Q: What does r2SCAN give for the (0001) face of NaHf₆TaC₆Bi₂ [P3̄m1, No. 164]?
A: The surface energy σ is 0.15 J/m2.